Calculated properties

Compound  Symmetry  Functional  Remark  Result
Li2CaPbCl6  R3  r2SCAN+D3(BJ)  doubtful  hole effective mass (harmonic mean over directions) 2.791 m0
AgMnInTe3  P1  PBEsol  doubtful  hole effective mass (harmonic mean over directions) 0.346 m0
Cd4MgSe3Te2  R3m  r2SCAN  -  hole effective mass (harmonic mean over directions) 0.306 m0
I4InNa2Tl  P2/m  LDA  -  hole effective mass (harmonic mean over directions) 0.636 m0
Y3In3Bi2O14  C2  r2SCAN  doubtful  hole effective mass (harmonic mean over directions) 1.909 m0
Al2Au4GaInS8  Amm2  TASK  -  hole effective mass (harmonic mean over directions) 0.526 m0
Ca3GeS4  Pmm2  PBEsol  -  hole effective mass (harmonic mean over directions) 0.529 m0; Hill shear modulus 37.33 GPa; aggregate Young's modulus Y (VRH) 92.60 GPa; ν_VRH 0.240; longitudinal sound velocity vl (polycrystalline) 5.980 km/s
Cs2NaAlBr6  Fm-3m  HSE06  doubtful  hole effective mass (harmonic mean over directions) 1.232 m0
Li5PS  P4/mmm  BEEF-vdW  -  hole effective mass (harmonic mean over directions) 0.459 m0
I4MgNa2  I4/mmm  LAK  -  hole effective mass (harmonic mean over directions) 1.020 m0
Ag2HgS3SeSi  Cm  PBEsol  -  hole effective mass (harmonic mean over directions) 0.919 m0; Hill shear modulus 16.84 GPa; aggregate Young's modulus Y (VRH) 46.11 GPa; ν_VRH 0.369; longitudinal sound velocity vl (polycrystalline) 3.761 km/s